Task: estimate the r2SCAN result for Cs₆Cu₂Si₂Te₇Se [No. 8].
Answer: density 4.32 g/cm3, decomposition energy (negative if stable) 30 meV atom⁻¹ and cohesive energy 3.04 eV per atom

Q: What does SCAN give for GaAs?
A: The density is 5.30 g/cm3.
Experiment gives it a density of 5.3169 g/cm³ (single crystal, 298 K).

Q: What does r²SCAN+rVV10 give for amorphous InGeTe (atomic ratio In:Ge:Te = 17:40:43) (remark: a learned potential made the glass)?
A: The density is 5.75 g/cm3.

Q: What does r²SCAN+U give for YAg₃Ni₄O₁₂ [No. 204]?
A: The density is 6.96 g/cm3.

Task: estimate the r²SCAN+rVV10 result for MgSbF₅ [No. 15].
Answer: density 4.13 g/cm3, decomposition energy (negative if stable) 72 meV atom⁻¹ and cohesive energy 4.31 eV per atom

Q: What does r2SCAN give for Fe₄Ni₅Al₁₀ [No. 83]?
A: The density is 5.57 g/cm3, the decomposition energy (negative if stable) is 44 meV atom⁻¹, the cohesive energy is 4.55 eV per atom and the density of states at the Fermi level is 0.38 per eV per atom.

Q: What does HSE06 give for CaTa₂O₆ [No. 123]?
A: The density is 6.866 g/cm3, the mean nearest-neighbour (NN) spacing is 2.032 Å, the cell length a is 3.908 Å, the lattice constant c is 7.885 Å and the average distance from the Ca site to its 12 nearest neighbors is 2.688 Å.

Q: What does r²SCAN+rVV10 give for ordered BeTe₀.₅Se₀.₅ [No. 115]?
A: The density is 4.74 g/cm3, the decomposition energy (negative if stable) is 42 meV atom⁻¹ and the cohesive energy is 3.91 eV per atom.

Task: estimate the r²SCAN+rVV10 result for TlBa₂Ta₃O₁₀ [No. 123].
Answer: density 8.14 g/cm3 and cohesive energy 6.84 eV per atom

Task: estimate the r2SCAN result for PdCuZn₃ [No. 62].
Answer: density 9.09 g/cm3, decomposition energy (negative if stable) 15 meV atom⁻¹, cohesive energy 2.78 eV per atom and density of states at the Fermi level 0.26 per eV per atom

Q: What does r2SCAN give for rocksalt ScBi [No. 225]?
A: The density is 7.77 g/cm3, the decomposition energy (negative if stable) is 10 meV atom⁻¹, the cohesive energy is 4.00 eV per atom and the density of states at the Fermi level is 0.15 per eV per atom.

Q: What does r2SCAN give for MgW₂N₄ [No. 166]?
A: The density is 11.06 g/cm3, the decomposition energy (negative if stable) is 42 meV atom⁻¹ and the cohesive energy is 6.03 eV per atom.

Q: What does r²SCAN+rVV10 give for sulvanite-type Cu₃TaTe₄?
A: The density is 7.12 g/cm3, the decomposition energy (negative if stable) is -70 meV atom⁻¹ and the cohesive energy is 4.14 eV per atom.

Q: What does r²SCAN+rVV10 give for amorphous Hf74Si26 oxide (remark: a learned potential made the glass)?
A: The density is 7.42 g/cm3.

Q: What does r2SCAN give for Ti₃Pd₄Zn₄ [No. 71]?
A: The density is 8.49 g/cm3, the decomposition energy (negative if stable) is 38 meV atom⁻¹, the cohesive energy is 3.81 eV per atom and the density of states at the Fermi level is 0.23 per eV per atom.

Task: estimate the PBEsol result for Y₃Os₂Au [No. 123].
Answer: density 11.60 g/cm3, mean nearest-neighbour (NN) spacing 2.926 Å, cell length a 3.376 Å, lattice constant c 10.61 Å and average distance from the Os site to its 8 nearest neighbors 2.917 Å

Q: What does r2SCAN give for Fe₃SnSi [No. 129]?
A: The density is 7.16 g/cm3, the decomposition energy (negative if stable) is 73 meV atom⁻¹, the cohesive energy is 4.49 eV per atom and the density of states at the Fermi level is 0.59 per eV per atom.

Task: estimate the r²SCAN+rVV10 result for calcite-type GaBO₃.
Answer: density 5.02 g/cm3, decomposition energy (negative if stable) -40 meV atom⁻¹ and cohesive energy 5.98 eV per atom

Q: What does r2SCAN give for CaP2 [I4122]?
A: The density is 1.99 g/cm3, the decomposition energy (negative if stable) is 263 meV atom⁻¹ and the cohesive energy is 3.64 eV per atom.

Task: estimate the r2SCAN result for PbMgS₂ [No. 122].
Answer: density 4.349 g/cm3, mean nearest-neighbour (NN) spacing 2.554 Å, cell length a 6.300 Å, lattice constant c 11.38 Å and average distance from the Mg site to its 4 nearest neighbors 2.451 Å

Task: estimate the r²SCAN+rVV10 result for Na₃Se₄ [No. 187].
Answer: density 3.40 g/cm3, cohesive energy 2.80 eV per atom and density of states at the Fermi level 0.253 per eV per atom

Task: estimate the r²SCAN+rVV10 result for AsTe [P-3m1].
Answer: density 6.29 g/cm3

Q: What does r2SCAN give for GeSb₂S₄ [No. 119]?
A: The density is 4.583 g/cm3, the mean nearest-neighbour (NN) spacing is 2.702 Å, the cell length a is 5.457 Å, the lattice constant c is 10.81 Å and the average distance from the Sb site to its 6 nearest neighbors is 2.724 Å.

Task: estimate the r2SCAN result for InGeTe₂ [No. 74].
Answer: density 6.463 g/cm3, mean nearest-neighbour (NN) spacing 3.019 Å, cell length a 8.623 Å, cell parameter along the b axis 12.18 Å and lattice constant c 8.662 Å